Computed values

[PBE+D3(BJ)] brucite H2MgO2: volume of the unit cell (Z = 1) = 39.41 Å³